DFT results

Task: estimate the r2SCAN + spin-orbit coupling result for Pd5Au in C2/m.
Answer: anisotropy constant K 0.12 MJ/m³ and spin-only magnetisation 0.22 T

Q: What does r2SCAN + spin-orbit coupling give for Mn3Cu3Se8 in R-3m?
A: The anisotropy constant K is 0.27 MJ/m³, the anisotropy energy E_ani is 0.16 meV per magnetic atom, the anisotropy field Ba is 1.8 T, the magnetic hardness parameter κ is 1.56, the theoretical (BH)_max is 28 kJ/m³ and the spin-only magnetisation is 0.38 T.

Task: estimate the r2SCAN + spin-orbit coupling result for Fe4Ni in Fmmm.
Answer: anisotropy constant K 0.63 MJ/m³, anisotropy energy E_ani 0.046 meV per magnetic atom, anisotropy field Ba 0.69 T, magnetic hardness parameter κ 0.38, theoretical (BH)_max 891 kJ/m³ and spin-only magnetisation 2.32 T
In the lab, Fe0.8Ni0.2 (alloy) shows a saturation moment per atom of 2.22 μB.

Task: estimate the r2SCAN + spin-orbit coupling result for Zn2PtIrCo2Ti2 in P-4m2.
Answer: anisotropy constant K 0.22 MJ/m³ and anisotropy energy E_ani 0.075 meV per magnetic atom

Task: estimate the r2SCAN + spin-orbit coupling result for SnFeSbO6 in P-31c.
Answer: anisotropy constant K -0.30 MJ/m³ and anisotropy energy E_ani -0.19 meV per magnetic atom

Task: estimate the r2SCAN + spin-orbit coupling result for C6H4FeN3O4S in P-1.
Answer: anisotropy constant K 0.039 MJ/m³ and anisotropy energy E_ani 0.054 meV per magnetic atom

Task: estimate the r2SCAN + spin-orbit coupling result for CrIn2BaF8 in P-1.
Answer: anisotropy constant K 0.30 MJ/m³, anisotropy energy E_ani 0.37 meV per magnetic atom, anisotropy field Ba 3.2 T, magnetic hardness parameter κ 2.57, theoretical (BH)_max 11 kJ/m³ and spin-only magnetisation 0.24 T

Task: estimate the r2SCAN + spin-orbit coupling result for MnZnTe2 in R3m.
Answer: anisotropy constant K 0.093 MJ/m³ and anisotropy energy E_ani 0.069 meV per magnetic atom

Task: estimate the r2SCAN + spin-orbit coupling result for NiFe2B2 in P4/mbm.
Answer: anisotropy constant K -0.51 MJ/m³, anisotropy energy E_ani -0.045 meV per magnetic atom and spin-only magnetisation 1.34 T

Q: What does r2SCAN + spin-orbit coupling give for VPO4 in Pnma?
A: The anisotropy constant K is 0.11 MJ/m³ and the anisotropy energy E_ani is 0.048 meV per magnetic atom.

Q: What does r2SCAN + spin-orbit coupling give for Pt2RhCo5 in I4mm?
A: The anisotropy constant K is -3.13 MJ/m³, the anisotropy energy E_ani is -0.40 meV per magnetic atom and the spin-only magnetisation is 1.38 T.

Task: estimate the r2SCAN + spin-orbit coupling result for VI2Br in Amm2.
Answer: anisotropy constant K 0.71 MJ/m³ and anisotropy energy E_ani 0.60 meV per magnetic atom

Task: estimate the r2SCAN + spin-orbit coupling result for Fe7Ga in I4/mmm.
Answer: anisotropy constant K 0.37 MJ/m³, anisotropy energy E_ani 0.031 meV per magnetic atom, anisotropy field Ba 0.42 T, magnetic hardness parameter κ 0.31, theoretical (BH)_max 600 kJ/m³ and spin-only magnetisation 2.20 T
In experiments on Fe0.875Ga0.125 (alloy, Im-3m), the magnetic anisotropy constant is 0.055 MJ/m³ (single crystal).

Task: estimate the r2SCAN + spin-orbit coupling result for C12H16I3KMnO15 in P1.
Answer: anisotropy constant K 0.0036 MJ/m³, anisotropy energy E_ani 0.013 meV per magnetic atom and spin-only magnetisation 0.10 T

Task: estimate the r2SCAN + spin-orbit coupling result for FeWTa2 in P4/mmm.
Answer: anisotropy constant K 6.91 MJ/m³, anisotropy energy E_ani 2.7 meV per magnetic atom, anisotropy field Ba 85 T, magnetic hardness parameter κ 14.42, theoretical (BH)_max 8 kJ/m³ and spin-only magnetisation 0.20 T

Task: estimate the r2SCAN + spin-orbit coupling result for Al5RhFe4 in Pmmm.
Answer: anisotropy constant K 0.91 MJ/m³ and anisotropy energy E_ani 0.18 meV per magnetic atom

Q: What does r2SCAN + spin-orbit coupling give for Mn2SrSi2 in I4/mmm?
A: The anisotropy constant K is 0.35 MJ/m³ and the anisotropy energy E_ani is 0.10 meV per magnetic atom.

Q: What does r2SCAN + spin-orbit coupling give for CuNi3Fe in P2_1/m?
A: The anisotropy constant K is 0.13 MJ/m³, the anisotropy energy E_ani is 0.011 meV per magnetic atom, the anisotropy field Ba is 0.32 T, the magnetic hardness parameter κ is 0.40, the theoretical (BH)_max is 173 kJ/m³ and the spin-only magnetisation is 1.00 T.

Q: What does r2SCAN + spin-orbit coupling give for FeIF3 in P21/c?
A: The anisotropy constant K is 1.09 MJ/m³ and the anisotropy energy E_ani is 0.73 meV per magnetic atom.

Q: What does r2SCAN + spin-orbit coupling give for Cu3Pt2Fe2 in C2/m?
A: The anisotropy constant K is 1.99 MJ/m³, the anisotropy energy E_ani is 0.56 meV per magnetic atom, the anisotropy field Ba is 5.7 T, the magnetic hardness parameter κ is 1.79, the theoretical (BH)_max is 154 kJ/m³ and the spin-only magnetisation is 0.88 T.

Task: estimate the r2SCAN + spin-orbit coupling result for IrCr3V4 in P4/mmm.
Answer: anisotropy constant K 0.50 MJ/m³, anisotropy energy E_ani 0.046 meV per magnetic atom and spin-only magnetisation 0.08 T

Task: estimate the r2SCAN + spin-orbit coupling result for MnMgF6 in R-3.
Answer: anisotropy constant K -0.027 MJ/m³, anisotropy energy E_ani -0.016 meV per magnetic atom and spin-only magnetisation 0.37 T

Q: What does r2SCAN + spin-orbit coupling give for MnAgOTe in P4/nmm?
A: The anisotropy constant K is 0.23 MJ/m³ and the anisotropy energy E_ani is 0.12 meV per magnetic atom.

Q: What does r2SCAN + spin-orbit coupling give for RhCr8 in I4/mmm?
A: The anisotropy constant K is -1.09 MJ/m³ and the anisotropy energy E_ani is -0.10 meV per magnetic atom.